Simulation summary

compound & space group & case & method & atomic volume [Å³ per atom] \\
\hline
ZnHfN2 & Pca21 & - & r²SCAN & 14.5 \\
CsHgBi3 & Cmcm & - & r²SCAN+rVV10 & 36.6 \\
ScVSi & Pnma & - & r²SCAN & 16.9 \\
ZrHf2B6 & P6/mmm & - & r²SCAN+D3(BJ)-ATM & 9.9 \\
BaUTe4 & C2/m & - & r²SCAN+rVV10 & 34.6 \\
AgTcCl5 & P-1 & - & r²SCAN+rVV10 & 25.6 \\
FePd4Ni4 & I4/mmm & +1.5% isotropic strain within the (110) plane & PET-OMat-S (machine-learned potential) & 13.2 \\
Ti2PtAl3 & Cmmm & - & LDA & 14.8 \\